{"formula": "3C-SiC", "sg": "F-43m", "xc": "DFT (PBE)", "unit-cell volume (Z = 4) [Å³]": 83.99, "volume per atom [Å³]": 10.50}
{"formula": "As4PtSi2", "sg": "R3, no. 146", "xc": "r²SCAN+rVV10", "unit-cell volume (hexagonal axes, Z = 12) [Å³]": 1746}